DFT results

r²SCAN+rVV10 gives P-4m2 InGaP2 (100) [zincblende (110)] on top of I-42d AgInS2 (110) (remark: not checked against measurements) a valence offset (film less substrate) of 0.30 eV and a conduction offset (film less substrate) of 0.90 eV.

r²SCAN gives EuRu4P12 (space group Im-3) a field gradient's asymmetry (P) of 0.72.

r²SCAN predicts that cubic AlPtGe (space group #216) has an electrons per atom (filled shells, Ge 4p) of 2.7 and a band centre from the Fermi level (filled shells, Ge 4p) of -3.95 eV.

LDA gives rhombohedral SnGe4S3Te2 (space group #160) (under biaxial strain of +2.4% in the (0001) plane, other dimensions fixed) (remark: doubtful: it relaxed to a cell whose proportions differ from the given one's by over 8%) a calculated smallest direct gap of 0.343 eV.

r²SCAN gives orthorhombic Zn8Cu2Ir (space group #71) a states at Fermi level with spin-orbit coupling of 0.25 per eV per atom and a cohesive energy with spin-orbit coupling of 2.50 eV/atom.

r²SCAN gives Y2CoCuGe4 (space group Amm2) an electrons per atom (filled shells, Y 4d) of 2.2, a band centre from the Fermi level (filled shells, Y 4d) of -2.73 eV, an electrons per atom (filled shells, Co 3d) of 8.0, a band centre from the Fermi level (filled shells, Co 3d) of -1.68 eV, an electrons per atom (filled shells, Cu 3d) of 9.7 and a band centre from the Fermi level (filled shells, Cu 3d) of -3.88 eV.

r²SCAN gives hexagonal Sc4AlC2Bi (space group #187) an interband ε2 (0.5 eV) of 14, an interband ε2 (0.75 eV) of 40, an interband ε2 (1 eV) of 28, an interband ε2 (1.25 eV) of 16, an interband ε2 (1.5 eV) of 13 and an interband ε2 (2 eV) of 13.

r²SCAN predicts that a (310)-oriented surface of tetragonal IrZr4 (space group #87) has a work function of 4.06 eV.

r²SCAN+rVV10 gives Li2TlAsBr6 (space group R-3) a volume of 29.9 Å³/atom.

BLYP predicts that Pd3P2S8 (space group P-3m1) (remark: it relaxed far from the starting structure) has a lattice constant a of 7.506 Å and a lattice constant c of 14.803 Å. In the lab, it shows a = 6.836, c = 7.239 Å (trigonal, single crystal).

r²SCAN predicts that tetragonal Ba2OSe (space group #129) has a volume of 29.6 Å³/atom.

r²SCAN gives cubic Os4BaSb12 (space group #204) (remark: metallic, and in good metals electrons carry most of the heat) a bulk over shear modulus of 1.84, a longitudinal sound speed of 4.42 km/s, a transverse sound speed of 2.48 km/s, a mean sound speed of 2.76 km/s, a Debye temperature of 283 K and a minimum lattice thermal conductivity of 0.62 W/(m K).

MVS predicts that monoclinic Sn3Ge2 (space group #8) has a density of states within about 0.4 eV of the Fermi level of 0.367 states/eV per atom.

r²SCAN+rVV10 predicts that orthorhombic InLuBa2Se5 (space group #36) has a bulk over shear modulus of 1.74, a longitudinal sound speed of 3.47 km/s, a transverse sound speed of 1.98 km/s, a mean sound speed of 2.20 km/s, a Debye temperature of 213 K and a minimum lattice thermal conductivity of 0.44 W/(m K).

HSE06 predicts that monoclinic AcSr2NaTe3Se (space group #6) has a density of 5.207 g/cm³, a mean distance to the nearest neighbour of 3.228 Å, a lattice constant a of 8.033 Å, a lattice constant b of 4.638 Å, a lattice constant c of 8.074 Å and a β of the conventional cell of 109.9 °.

r²SCAN+rVV10 predicts that Rb2AgHg2Cl8 (space group C2/m) has a sizes of spin moments (with spin-orbit coupling, Ag) of 0.34 μB.

TM predicts that ε-SnAg3 (space group #59) ([010] axis strained by +1.5%, remaining dimensions unchanged) has a density of states within about 0.2 eV of the Fermi level of 0.253 states/eV per atom.

r²SCAN+rVV10 with HSE06 band edges gives a lithium dopant on a strontium site (Li_Sr) in monoclinic Sr4SeS3 (space group #12) (on the 4i (0.37, 0, 0.13) site) (remark: further charges may be stable) an emission width at 300 K (electron capture at charge 0) of 0.41 eV.

r²SCAN gives hexagonal AlCuPdMg3Y3 (space group #174) an interband ε2 (0.5 eV) of 62, an interband ε2 (0.75 eV) of 56, an interband ε2 (1 eV) of 30, an interband ε2 (1.25 eV) of 25, an interband ε2 (1.5 eV) of 27 and an interband ε2 (2 eV) of 20.

r²SCAN predicts that Mg4RhPdGe2 (space group P-6m2) has a volume of 17.5 Å³/atom.

r²SCAN+rVV10 gives alpha-zinc dichloride a mean Bader charge (Zn) of 1.18 e and a mean Bader charge (Cl) of -0.59 e.

r²SCAN gives Gd3Sc5O12 (space group Ia-3d) a mean electron mass of 1.10 m_e.

r²SCAN+rVV10 with HSE06 band edges gives Pnma Bi2S3 (100) on top of F-43m CdTe (110) a valence offset (film less substrate) of -0.847 eV and a conduction offset (film less substrate) of -0.512 eV.

PBEsol predicts that LaHgSi (space group P63/mmc) has an elastic constant C33 of 105.5 GPa, an elastic constant C44 of 54.33 GPa, a Poisson's ratio (Hill average) of 0.242, a longitudinal speed of sound in a polycrystal of 4.216 km/s, a transverse speed of sound in a polycrystal of 2.459 km/s and an elastic Debye temperature of 281.6 K.